Simulation summary

r2SCAN gives In3ZnSr2 [Pmm2, No. 25] a main component V_zz of the EFG tensor at Zn of 7.95 ×10²¹ V/m², an EFG asymmetry parameter η at the Zn site of 0.05, a Zn quadrupolar coupling magnitude of 23.5 MHz and a max. NQR freq. (Zn) of 7.03 MHz. r²SCAN+rVV10 gives tetragonal TlS [I4/mcm, No. 140] a main component V_zz of the EFG tensor at S of -11.3 ×10²¹ V/m², an EFG asymmetry parameter η at the S site of 0.52, a S quadrupolar coupling magnitude of 19.0 MHz and a max. NQR freq. (S) of 9.91 MHz. r2SCAN predicts that Pd5CaSi [P4/mmm, No. 123] has a main component V_zz of the EFG tensor at Ca of -0.61 ×10²¹ V/m², an EFG asymmetry parameter η at the Ca site of 0.00, a Ca quadrupolar coupling magnitude of 0.604 MHz, a max. NQR freq. (Ca) of 0.129 MHz, a main component V_zz of the EFG tensor at Si of -0.20 ×10²¹ V/m² and an EFG asymmetry parameter η at the Si site of 0.00. r2SCAN gives CdLi2SiS4 [Pmn21, No. 31] a main component V_zz of the EFG tensor at Si of -0.073 ×10²¹ V/m² and an EFG asymmetry parameter η at the Si site of 0.19. r2SCAN predicts that Cr2NiAg2Se6 [C2/m, No. 12] has a main component V_zz of the EFG tensor at Cr of 1.56 ×10²¹ V/m², an EFG asymmetry parameter η at the Cr site of 0.08, a Cr quadrupolar coupling magnitude of 5.67 MHz and a max. NQR freq. (Cr) of 2.84 MHz. r²SCAN+rVV10 gives ScKP2Se7 [C2, No. 5] a main component V_zz of the EFG tensor at K of -1.07 ×10²¹ V/m², an EFG asymmetry parameter η at the K site of 0.68, a K quadrupolar coupling magnitude of 1.56 MHz, a max. NQR freq. (K) of 0.838 MHz, a main component V_zz of the EFG tensor at Sc of -1.38 ×10²¹ V/m² and an EFG asymmetry parameter η at the Sc site of 0.20. r2SCAN predicts that AlTi3Zr2 [P-62c, No. 190] has a main component V_zz of the EFG tensor at Zr of 1.60 ×10²¹ V/m², an EFG asymmetry parameter η at the Zr site of 0.00, a Zr quadrupolar coupling magnitude of 6.81 MHz, a max. NQR freq. (Zr) of 2.04 MHz, a main component V_zz of the EFG tensor at Ti of 4.12 ×10²¹ V/m² and an EFG asymmetry parameter η at the Ti site of 0.11. r2SCAN gives Zn2Rh4FeMg [P4/mmm, No. 123] a main component V_zz of the EFG tensor at Mg of 0.08 ×10²¹ V/m², an EFG asymmetry parameter η at the Mg site of 0.38, a Mg quadrupolar coupling magnitude of 0.388 MHz, a max. NQR freq. (Mg) of 0.113 MHz, a main component V_zz of the EFG tensor at Fe of -0.55 ×10²¹ V/m² and an EFG asymmetry parameter η at the Fe site of 0.03. r2SCAN predicts that Y2Pt2Si [C2/c] has a main component V_zz of the EFG tensor at Y of 5.41 ×10²¹ V/m², an EFG asymmetry parameter η at the Y site of 0.93, a main component V_zz of the EFG tensor at Si of 0.79 ×10²¹ V/m² and an EFG asymmetry parameter η at the Si site of 0.46. r2SCAN predicts that AlBiO3 [P21/c, No. 14] has a main component V_zz of the EFG tensor at Bi of -37.5 ×10²¹ V/m², an EFG asymmetry parameter η at the Bi site of 0.53, a Bi quadrupolar coupling magnitude of 383 MHz, a max. NQR freq. (Bi) of 62.3 MHz, a main component V_zz of the EFG tensor at Al of 2.31 ×10²¹ V/m² and an EFG asymmetry parameter η at the Al site of 0.33. r²SCAN+rVV10 predicts that BaCeAg2Br8 [P-1] has a main component V_zz of the EFG tensor at Ag of -9.35 ×10²¹ V/m², an EFG asymmetry parameter η at the Ag site of 0.57, a main component V_zz of the EFG tensor at Ba of 8.43 ×10²¹ V/m², an EFG asymmetry parameter η at the Ba site of 0.51, a Ba quadrupolar coupling magnitude of 48.1 MHz and a max. NQR freq. (Ba) of 25.1 MHz. r2SCAN gives InCa8 [I4/mmm, No. 139] a main component V_zz of the EFG tensor at In of -7.13 ×10²¹ V/m², an EFG asymmetry parameter η at the In site of 0.00, an In quadrupolar coupling magnitude of 133 MHz and a max. NQR freq. (In) of 22.2 MHz. r2SCAN predicts that AmBa2NaO6 [Fm-3m, No. 225] has a main component V_zz of the EFG tensor at Na of 0.00 ×10²¹ V/m², a main component V_zz of the EFG tensor at Ba of 0.00 ×10²¹ V/m², a main component V_zz of the EFG tensor at Am of 0.00 ×10²¹ V/m², a main component V_zz of the EFG tensor at O of 5.03 ×10²¹ V/m², an EFG asymmetry parameter η at the O site of 0.00 and an O quadrupolar coupling magnitude of 3.12 MHz. r2SCAN predicts that TiP4O12 [Pbcn] has a main component V_zz of the EFG tensor at Ti of -3.49 ×10²¹ V/m², an EFG asymmetry parameter η at the Ti site of 0.39, a Ti quadrupolar coupling magnitude of 20.8 MHz and a max. NQR freq. (Ti) of 4.39 MHz. r2SCAN gives SnPdCoTi [I-4m2, No. 119] a main component V_zz of the EFG tensor at Ti of 1.05 ×10²¹ V/m², an EFG asymmetry parameter η at the Ti site of 0.00, a Ti quadrupolar coupling magnitude of 6.26 MHz, a max. NQR freq. (Ti) of 1.34 MHz, a main component V_zz of the EFG tensor at Co of -1.30 ×10²¹ V/m² and an EFG asymmetry parameter η at the Co site of 0.00. r2SCAN predicts that AlZnY [P-6m2, No. 187] has a main component V_zz of the EFG tensor at Al of 2.37 ×10²¹ V/m², an EFG asymmetry parameter η at the Al site of 0.00, an Al quadrupolar coupling magnitude of 8.41 MHz and a max. NQR freq. (Al) of 2.52 MHz. r²SCAN+rVV10 gives CuClF4 [P2/c, No. 13] a main component V_zz of the EFG tensor at Cu of 1.22 ×10²¹ V/m², an EFG asymmetry parameter η at the Cu site of 0.37, a Cu quadrupolar coupling magnitude of 6.47 MHz, a max. NQR freq. (Cu) of 3.31 MHz, a main component V_zz of the EFG tensor at Cl of 76.6 ×10²¹ V/m² and an EFG asymmetry parameter η at the Cl site of 0.11. r2SCAN predicts that In4ZnAg3La2 [P-4m2, No. 115] has a main component V_zz of the EFG tensor at La of 5.62 ×10²¹ V/m², an EFG asymmetry parameter η at the La site of 0.30, a La quadrupolar coupling magnitude of 28.0 MHz, a max. NQR freq. (La) of 5.95 MHz, a main component V_zz of the EFG tensor at Zn of -2.40 ×10²¹ V/m² and an EFG asymmetry parameter η at the Zn site of 0.00. r²SCAN+U+rVV10 predicts that MnCuTlCl6 [C2, No. 5] has a main component V_zz of the EFG tensor at Tl of -8.04 ×10²¹ V/m², an EFG asymmetry parameter η at the Tl site of 0.53, a main component V_zz of the EFG tensor at Cu of -15.2 ×10²¹ V/m², an EFG asymmetry parameter η at the Cu site of 0.02, a Cu quadrupolar coupling magnitude of 80.6 MHz and a max. NQR freq. (Cu) of 40.3 MHz. r2SCAN predicts that Zn6CuPt5 [Cmmm, No. 65] has a main component V_zz of the EFG tensor at Cu of 3.85 ×10²¹ V/m², an EFG asymmetry parameter η at the Cu site of 0.13, a Cu quadrupolar coupling magnitude of 20.5 MHz and a max. NQR freq. (Cu) of 10.3 MHz. r²SCAN+rVV10 predicts that ordered NaI0.5Cl0.5 [R-3m, No. 166] has a main component V_zz of the EFG tensor at Na of 0.065 ×10²¹ V/m², an EFG asymmetry parameter η at the Na site of 0.00, a Na quadrupolar coupling magnitude of 0.163 MHz, a max. NQR freq. (Na) of 0.082 MHz, a main component V_zz of the EFG tensor at I of 9.39 ×10²¹ V/m² and an EFG asymmetry parameter η at the I site of 0.00. r2SCAN gives FeNi6Pd [P-6m2] a main component V_zz of the EFG tensor at Fe of 0.12 ×10²¹ V/m² and an EFG asymmetry parameter η at the Fe site of 0.00. r²SCAN+U predicts that MoZnCsF6 [Imma, No. 74] has a main component V_zz of the EFG tensor at Cs of 0.118 ×10²¹ V/m², an EFG asymmetry parameter η at the Cs site of 0.86, a Cs quadrupolar coupling magnitude of 0.0098 MHz, a max. NQR freq. (Cs) of 0.0019 MHz, a main component V_zz of the EFG tensor at Zn of -4.01 ×10²¹ V/m² and an EFG asymmetry parameter η at the Zn site of 0.10. r2SCAN gives InPd2Mg2Sc5 [P4/mbm, No. 127] a main component V_zz of the EFG tensor at Mg of 0.45 ×10²¹ V/m², an EFG asymmetry parameter η at the Mg site of 0.77, a Mg quadrupolar coupling magnitude of 2.19 MHz, a max. NQR freq. (Mg) of 0.600 MHz, a main component V_zz of the EFG tensor at Pd of 9.34 ×10²¹ V/m² and an EFG asymmetry parameter η at the Pd site of 0.07. r2SCAN predicts that Ti5VMn4 [P4/mmm] has a main component V_zz of the EFG tensor at V of 2.30 ×10²¹ V/m², an EFG asymmetry parameter η at the V site of 0.00, a V quadrupolar coupling magnitude of 2.90 MHz and a max. NQR freq. (V) of 0.621 MHz. r²SCAN+U gives V2Sr2OF10 [Cmce, No. 64] a main component V_zz of the EFG tensor at O of -3.30 ×10²¹ V/m², an EFG asymmetry parameter η at the O site of 0.13, an O quadrupolar coupling magnitude of 2.04 MHz and a max. NQR freq. (O) of 0.611 MHz. r2SCAN gives RhLi2Rb2O4 [C2/m, No. 12] a main component V_zz of the EFG tensor at Rb of -8.29 ×10²¹ V/m², an EFG asymmetry parameter η at the Rb site of 0.16, a Rb quadrupolar coupling magnitude of 26.8 MHz, a max. NQR freq. (Rb) of 13.4 MHz, a main component V_zz of the EFG tensor at Li of -0.23 ×10²¹ V/m² and an EFG asymmetry parameter η at the Li site of 0.34. r2SCAN gives CuAgSe [Cmcm, No. 63] a main component V_zz of the EFG tensor at Se of -9.78 ×10²¹ V/m² and an EFG asymmetry parameter η at the Se site of 0.15. r2SCAN predicts that Ga2CuSc2 [P4/mbm, No. 127] has a main component V_zz of the EFG tensor at Sc of -2.71 ×10²¹ V/m², an EFG asymmetry parameter η at the Sc site of 0.33, a Sc quadrupolar coupling magnitude of 14.4 MHz, a max. NQR freq. (Sc) of 3.05 MHz, a main component V_zz of the EFG tensor at Cu of -0.60 ×10²¹ V/m² and an EFG asymmetry parameter η at the Cu site of 0.00. r2SCAN predicts that BaPt4Al6 [P-6m2] has a main component V_zz of the EFG tensor at Ba of -8.15 ×10²¹ V/m², an EFG asymmetry parameter η at the Ba site of 0.00, a Ba quadrupolar coupling magnitude of 46.5 MHz and a max. NQR freq. (Ba) of 23.3 MHz. r2SCAN gives Sn3AgPt4Sr2 [P-4m2, No. 115] a main component V_zz of the EFG tensor at Sr of 1.43 ×10²¹ V/m², an EFG asymmetry parameter η at the Sr site of 0.56, a Sr quadrupolar coupling magnitude of 10.6 MHz, a max. NQR freq. (Sr) of 1.71 MHz, a main component V_zz of the EFG tensor at Ag of 2.91 ×10²¹ V/m² and an EFG asymmetry parameter η at the Ag site of 0.00. r2SCAN predicts that Ce5N4F [C2/m, No. 12] has a main component V_zz of the EFG tensor at F of -0.19 ×10²¹ V/m² and an EFG asymmetry parameter η at the F site of 0.25.